Formula, Symmetry, Theory, Result
BeGaBO4, R-3, r²SCAN, percentage of the positive CTE contribution offset by negative-Grüneisen modes at room temperature (r2SCAN) 15 %; direction-averaged CLTE at room temperature (full QHA with r2SCAN) 3.0 ppm/K
HfZr₄C₄, "I4/m, no. 87", r²SCAN, percentage of the positive CTE contribution offset by negative-Grüneisen modes at room temperature (r2SCAN) 0.00 %; direction-averaged CLTE at room temperature (full QHA with r2SCAN) 5.5 ppm/K; r2SCAN thermal pressure coefficient between 300 and 1000 K 3.58 MPa/K